Simulation summary

DFT-r2SCAN run on Au2KO4 (space group #88) finished: K-projected ⟨ω_ph⟩ = 127 1/cm, Au-projected ⟨ω_ph⟩ = 154 1/cm, O-projected ⟨ω_ph⟩ = 439 1/cm
r2SCAN+rVV10 run on CsS2Tb (space group #166) finished: Cs-projected ⟨ω_ph⟩ = 66 1/cm, Tb-projected ⟨ω_ph⟩ = 107 1/cm, S-projected ⟨ω_ph⟩ = 218 1/cm
DFT-r2SCAN run on F4La2S2Sr (space group #139) finished: Sr-projected ⟨ω_ph⟩ = 152 1/cm, La-projected ⟨ω_ph⟩ = 122 1/cm, S-projected ⟨ω_ph⟩ = 225 1/cm, F-projected ⟨ω_ph⟩ = 246 1/cm
r2SCAN+rVV10 run on MnOSe (space group #62) finished: Mn-projected ⟨ω_ph⟩ = 260 1/cm, O-projected ⟨ω_ph⟩ = 419 1/cm, Se-projected ⟨ω_ph⟩ = 161 1/cm